First-principles data

| Formula | Space group | Method | Theoretical absorption onset energy minus bandgap [eV] | Energy at which direct absorption first reaches 10 per micrometre [eV] | Direct-transition absorption coefficient α(589 nm) [per μm] | Ideal solar cell efficiency for a 0.5 μm thick absorber with direct absorption only [%] |
|---|---|---|---|---|---|---|
| Ca2ZrMoO6 | P-1, triclinic | r²SCAN+U shifted to the HSE06 gap | 1.98 | 3.49 | 0.46 | 6.7 |
| Li2MnHf2Se6 | C2/m, monoclinic | r²SCAN shifted to the HSE06 gap | 0.24 | 2.45 | 2.0 | 19.8 |
| GeAsTe3 | P-31m | r²SCAN+rVV10 shifted to the HSE06 gap | 0.41 | 1.41 | 49 | 16.8 |
| BaCu3InS4 | Ama2, orthorhombic | r²SCAN shifted to the HSE06 gap | 0.11 | 2.96 | 0.83 | 18.6 |
| Ba2Te3O10 | C2/m | r²SCAN shifted to the HSE06 gap | 1.31 | 3.61 | 0.27 | 12.2 |
| Cs2Li2US4 | C2/m, monoclinic | r²SCAN+rVV10 shifted to the HSE06 gap | 0.18 | 3.18 | 0.00 | 6.5 |
| Hg2Sb3Br | C2/c, monoclinic | r²SCAN+rVV10 shifted to the HSE06 gap | 0.30 | 1.77 | 22 | 24.3 |
| TlBiO2 | C2/c, monoclinic | r²SCAN+rVV10 shifted to the HSE06 gap | 1.16 | 3.49 | 0.00 | 3.3 |
| Na2CdZn2O4 | C2/m | r²SCAN shifted to the HSE06 gap | 0.47 | 3.66 | 0.00 | 5.6 |
| BaCuScTe2S | Cmcm, orthorhombic | r²SCAN+rVV10 shifted to the HSE06 gap | 0.49 | 2.40 | 5.7 | 18.4 |
| TlAgScCl6 | C2, monoclinic | r²SCAN+rVV10 shifted to the HSE06 gap | 0.07 | 1.18 | 3.5 | 30.5 |
| Ba2Zn2As2O | C2/m | r²SCAN shifted to the HSE06 gap | 0.46 | 2.59 | 2.9 | 19.4 |